First-principles data

PBEsol, with HSE06's band energies run on CsErSe2 (R-3m) finished: τm (holes) = 8 fs, full-matrix-element hole mobility along the axis where it is largest = 25 cm2/V·s, magnitude of the thermoelectric power α for hole doping of 10¹⁸ cm⁻³ within that model = 510 μV K⁻¹, hole DOS effective mass from the HSE06 band structure = 1.42 m₀, p-type weighted mobility μp(md*/m0)^(3/2) = 31 cm2/V·s, basal-plane hole mobility (tetragonal, trigonal or hexagonal crystal) = 25 cm2/V·s